Simulation summary

We ran vdW-DF-cx on Pb2Mg2STe2Se (space group Amm2) and found that its conventional cell volume is 472.0 Å³, its number of atoms in the cell is 16 and its volume per atom is 29.50 Å³. When CoCaF5 (space group C2/m) is calculated with MACE-MPA-0 (machine-learned potential), the conventional cell volume (Z = 2) is 218.7 Å³. We ran rVV10 on Pt2SnS2Se4 (space group C2/m) and found that its unit-cell volume (18 atoms) is 405.1 Å³ and its volume per atom is 22.51 Å³. We ran r²SCAN on Zn2SrGe2 (space group P4/nmm) and found that its unit cell volume (10 atoms) is 202.0 Å³. When Cd3SSe2 (space group P3m1) is calculated with r²SCAN-L, the conventional cell volume is 336.3 Å³ and the number of atoms in the cell is 12. We ran vdW-DF-cx on α-Sn and found that its unit cell volume is 282.3 Å³ and its number of atoms in the cell is 8. We ran r²SCAN on Nb10CoIr (space group C2/m) and found that its volume of the conventional unit cell (Z = 2) is 406.9 Å³ and its volume per atom is 16.95 Å³. We ran PBEsol on Au2PdSe (space group Cmcm) and found that its unit cell volume is 280.9 Å³, its number of formula units Z is 4 and its volume per atom is 17.56 Å³. We ran PET-OMat-S (machine-learned potential) on Cu3Ni3Co (space group Cm) and found that its cell volume V (Z = 2) is 156.6 Å³ and its volume per atom is 11.19 Å³. When NiPt (space group R-3m) is calculated with EAM (force field), the unit cell volume (hexagonal axes, Z = 3) is 75.93 Å³. When chalcopyrite AlAgS2 (space group I-42d) is calculated with PET-OMAD-S (machine-learned potential), the cell volume (16 atoms) is 331.1 Å³. When CuNiZr (space group P-62m) is calculated with r²SCAN, the volume of the unit cell (9 atoms) is 133.0 Å³ and the volume per atom is 14.78 Å³. When tetragonal Fe2BaAs2 (space group I4/mmm) is calculated with PBEsol, the cell volume V is 190.5 Å³ and the number of formula units Z is 2. When Hf2N2Po (space group P63/mmc) is calculated with r²SCAN, the volume of the conventional unit cell (Z = 2) is 169.9 Å³. When AgCsSiTe3 (space group C2/m) is calculated with r²SCAN+rVV10, the unit cell volume is 905.0 Å³ and the number of formula units Z is 4. We ran r²SCAN on Pt2PdFe (space group P4/mmm) and found that its cell volume (Z = 1) is 58.12 Å³. We ran r²SCAN on ZnNi2 (space group P-3m1) and found that its unit cell volume (Z = 2) is 66.90 Å³. When MnSrSeO6 (space group P312) is calculated with r²SCAN+U, the volume of the conventional unit cell is 113.0 Å³ and the number of atoms in the cell is 9. We ran HSE06 on ordered RhPSe0.75S0.25 (space group R3) and found that its volume of the unit cell (hexagonal axes) is 569.1 Å³ and its number of atoms in the cell is 36. We ran SevenNet-l3i5 (machine-learned potential) on PbGe3 (space group I-42d) and found that its unit-cell volume (16 atoms) is 452.1 Å³ and its volume per atom is 28.26 Å³. When LiZrPdAl (space group F-43m) is calculated with r²SCAN, the cell volume V (Z = 4) is 254.5 Å³ and the volume per atom is 15.91 Å³. When L10 CoPt (space group P4/mmm) is calculated with PBEsol, the cell volume is 25.81 Å³ and the number of atoms in the cell is 2. We ran PBEsol on L12 Pd3Au and found that its unit-cell volume is 60.46 Å³ and its number of formula units Z is 1. We ran r²SCAN on cubic CsGeBr3 and found that its unit-cell volume is 170.3 Å³ and its number of formula units Z is 1.